r2SCAN+rVV10 predicts that AgInSbSe4 (Imma) has a dNN(Ag–Se) of 2.58 Å, a dNN(In–Se) of 2.73 Å and a dNN(Sb–Se) of 2.78 Å. r2SCAN+rVV10 predicts that NbVCSe2 (P3m1) has a dNN(V–C) of 2.12 Å, a dNN(Nb–C) of 2.22 Å, a dNN(V–Se) of 2.51 Å and a dNN(Nb–Se) of 2.61 Å.